Simulation summary

formula & space group & case & theory & site-averaged isomer shift δIS (rel. to EuF3) [mm/s] \\
\hline
Ba2Eu2ZnPtO8 & Pnma & Eu-151 Mossbauer data & r2SCAN & 1.7 \\